Calculated properties

| Formula | Space group | Method | Result |
|---|---|---|---|
| Ti2NiIr | #69 | r²SCAN | average interband ε₂ between 800 and 2500 nm 32 |
| AlB2P2Sb | #156 | BEEF-vdW | lowest ω_opt(Γ) (< 0 if imaginary) 100.5 cm^-1 |
| BaNiIr2 | #166 | r²SCAN | R at λ = 450 nm 55 %; R at λ = 550 nm 56 %; R at λ = 633 nm 57 %; R at λ = 650 nm 59 % |
| NiHfBr6 | #163 | r²SCAN+U+rVV10 | size of the spin moment per nickel atom with spin-orbit interaction included 1.63 μ_B |
| Li2CeUF8 | I-4 | HSE06 | computed bandgap 2.64 eV |
| Ba2PtPuO6 | #12 | r²SCAN+U | formation energy from the elements -2.55 eV per atom |
| Zn3SeTe2 | I-4m2 | r²SCAN | average volume per atom 26.3 Å^3/atom |
| ordered W0.5Mo0.5Al | #99 | r²SCAN | average volume per atom 15.3 Å^3/atom |
| Y2TaC2 | #15 | r²SCAN | tantalum electric field gradient (V_zz) -27.2 ×10²¹ V/m²; Ta quadrupolar asymmetry parameter η_Q 0.51; absolute value of the nuclear quadrupole coupling constant of tantalum 2088 MHz; highest nuclear quadrupole resonance frequency of tantalum 435 MHz; carbon electric field gradient (V_zz) 1.21 ×10²¹ V/m²; C quadrupolar asymmetry parameter η_Q 0.56 |
| cubic RbBr (100)/tetragonal Sr4P2O (001) interface | - | r²SCAN+rVV10 | work per unit area to separate the interface into two free surfaces 0.645 J/m²; shortest interatomic distance across the interface 3.10 Å; dipole-induced potential shift at the interface -0.619 eV |
| cubic ScAl3 (100)/α-BaCu2S2 (100) interface | - | r²SCAN+rVV10 | shortest interatomic distance across the interface 2.31 Å; dipole-induced potential shift at the interface -1.09 eV |
| SrTeSe2 | #31 | r²SCAN+rVV10 | elastic tensor component C44 9.2 GPa; elastic tensor component C55 25.7 GPa; elastic tensor component C66 12.0 GPa |